Computed values

We ran PBEsol on MoWC [I-4m2, tetragonal] and found that its elastic constant C<sub>33</sub> is 526.6 GPa, its elastic constant C<sub>44</sub> is 161.6 GPa, its orientationally averaged unscreened plasma frequency is 4.780 eV, its bare in-plane plasma frequency ω<sub>p</sub>,ab is 4.925 eV, its ω<sub>p</sub> ∥ c is 4.476 eV and its ρ<sub>0λ</sub> averaged over transport directions is 11.50 10⁻¹⁶ Ω m². When TaHf<sub>2</sub>C<sub>2</sub>N [P-3m1, trigonal] is calculated with PBEsol, the elastic constant C<sub>33</sub> is 516.4 GPa, the elastic constant C<sub>44</sub> is 228.0 GPa, the orientationally averaged unscreened plasma frequency is 5.860 eV, the bare in-plane plasma frequency ω<sub>p</sub>,ab is 6.327 eV, the ω<sub>p</sub> ∥ c is 4.791 eV and the ρ<sub>0λ</sub> averaged over transport directions is 11.63 10⁻¹⁶ Ω m². We ran PBEsol on Zn2SeTe [P-4m2] and found that its elastic constant C<sub>33</sub> is 78.63 GPa, its elastic constant C<sub>44</sub> is 34.58 GPa, its Poisson's ratio from the Hill-averaged bulk and shear moduli is 0.304, its speed of sound (longitudinal, polycrystalline) is 4.061 km/s, its polycrystalline transverse sound velocity is 2.154 km/s and its Debye temperature from elastic wave velocities is 244.9 K. When KSnSb [P63mc] is calculated with PBEsol, the elastic constant C<sub>33</sub> is 31.61 GPa, the elastic constant C<sub>44</sub> is 13.54 GPa, the Poisson's ratio from the Hill-averaged bulk and shear moduli is 0.257, the speed of sound (longitudinal, polycrystalline) is 3.080 km/s, the polycrystalline transverse sound velocity is 1.762 km/s and the Debye temperature from elastic wave velocities is 176.8 K. We ran PBEsol on Ga2AlN3 [I-4m2] (-0.5% biaxial strain in the (001) plane) and found that its elastic constant C<sub>33</sub> is 283.3 GPa, its elastic constant C<sub>44</sub> is 158.5 GPa, its E(ε) − E(0) is 0.580 meV per atom, its mean in-plane stress (negative in compression) is -1.388 GPa, its Poisson's ratio from the Hill-averaged bulk and shear moduli is 0.267 and its speed of sound (longitudinal, polycrystalline) is 8.107 km/s. When CuLi<sub>2</sub>Sb [P6<sub>3</sub>/mmc, hexagonal] is calculated with PBEsol, the elastic constant C<sub>33</sub> is 72.84 GPa, the elastic constant C<sub>44</sub> is 19.35 GPa, the Poisson's ratio from the Hill-averaged bulk and shear moduli is 0.227, the speed of sound (longitudinal, polycrystalline) is 4.364 km/s, the polycrystalline transverse sound velocity is 2.594 km/s and the Debye temperature from elastic wave velocities is 328.4 K. When IrRu [P4/mmm, tetragonal] is calculated with r2SCAN, the elastic constant C<sub>33</sub> is 601.9 GPa, the elastic constant C<sub>44</sub> is 286.3 GPa, the orientationally averaged unscreened plasma frequency is 10.12 eV, the bare in-plane plasma frequency ω<sub>p</sub>,ab is 10.16 eV, the ω<sub>p</sub> ∥ c is 10.05 eV and the ρ<sub>0λ</sub> averaged over transport directions is 3.941 10⁻¹⁶ Ω m². We ran PBEsol on CdMgTe2 [P3m1] and found that its elastic constant C<sub>33</sub> is 62.65 GPa, its elastic constant C<sub>44</sub> is 10.29 GPa, its Poisson's ratio from the Hill-averaged bulk and shear moduli is 0.357, its speed of sound (longitudinal, polycrystalline) is 3.382 km/s, its polycrystalline transverse sound velocity is 1.593 km/s and its Debye temperature from elastic wave velocities is 164.9 K.